First-principles data

- Sc2CBr2 (R-3m): r2SCAN+D4 interlayer sliding barrier 0.72 meV/Å², sliding energy barrier (higher value if there are two interlayer gaps) 0.72 meV/Å²
- boron monoselenide (#160): r2SCAN+D4 interlayer sliding barrier 0.85 meV/Å², sliding energy barrier (higher value if there are two interlayer gaps) 0.85 meV/Å²